## SrReN3 (C2/c, monoclinic)
r2SCAN results
n(Re 5d) per atom summed over filled states: 4.3
occupied Re 5d band center relative to the valence band maximum: -4.05 eV
n(N 2p) per atom summed over filled states: 4.1
occupied N 2p band center relative to the valence band maximum: -2.21 eV

## Mg2ZnO3 (Cmc2_1, orthorhombic), hole self-trapping
r2SCAN results
E_trap: 0.38 eV
energy level above the valence band maximum: 0.98 eV
lattice deformation energy: 0.60 eV